| formula | space group | case | method | result |
|---|---|---|---|---|
| PbS$_{3}$Sn | Pnma | - | r2SCAN+rVV10 | electron effective mass for density of states calculations 1.6 m0; conduction band effective density of states N$_{c}$ at 300 K 5.1e+19 per cm³; E$_{CB2}$ − E$_{CB1}$ 0.00 eV; m$_{h}$ 0.69 m0; effective hole mass for density of states calculations 1.4 m0; valence-band effective DOS at 300 K 4.1e+19 per cm³ |
| Te$_{2}$Zr | R-3m | P = 3 GPa | HSEsol | theoretical band gap E$_{g}$ 0.00 eV |
| ordered Ga$_{0.2}$Al$_{0.8}$N | I-4 | (100) slab, d$_{slab}$ = 13.9 Å | r2SCAN | surface energy per unit area 4.40 J/m² |
| Bi$_{2}$LaMg | P4/mmm | - | r2SCAN+rVV10 | theoretical SOC-corrected band gap 0.00 eV |